GGA-PBEsol predicts that Au$_{5}$MgSn (P4/mmm, #123) has a mean atomic volume of 18.9 Å3/atom. r2SCAN meta-GGA gives CoRu$_{7}$ (P-6m2, #187) a magnetic moment of 0.00 μB per atom. DFT-LDA predicts that the (10-10) facet of AlSiY (P-62m, #189) (12.1 Å thick) (remark: doubtful: it includes the strain energy of another functional's geometry) has a surface energy σ of 1.49 J m-2. r2SCAN meta-GGA predicts that Ag$_{2}$ScY$_{2}$ (P4/mbm, #127) has an ω$_{p}$ of 2.52 eV, an rms Fermi velocity ⟨v_F²⟩^(1/2) of 2.56 ×10⁵ m/s, an interconnect figure of merit ρλ of 21.3 ×10⁻¹⁶ Ω m², a lowest plasma frequency ω$_{p}$ of 2.29 eV, a largest intraband plasma frequency of 2.93 eV and a ρ × λ (best axis) of 16.7 ×10⁻¹⁶ Ω m².